Calculated properties

According to r²SCAN, rock-salt CaO in Fm-3m has a calculated Kane parameter Ep for the transition across the lowest direct bandgap of 3.07 eV.
According to r²SCAN, chalcopyrite silver gallium selenide in I-42d, no. 122 has a calculated Kane parameter Ep for the transition across the lowest direct bandgap of 2.67 eV.